[SevenNet-0 (machine-learned potential)] Ge₃CO₈ (No. 5): conventional cell volume (24 atoms) = 379.7 Å³
[r2SCAN+rVV10] cobalt phosphoselenide (No. 198): conventional cell volume (Z = 4) = 172.4 Å³
[DFT-r2SCAN] GaNi₂Pt (No. 119): conventional cell volume (Z = 2) = 99.66 Å³
[DFT-r2SCAN] LiNbO3-type zinc metagermanate: conventional cell volume (hexagonal axes, 30 atoms) = 285.9 Å³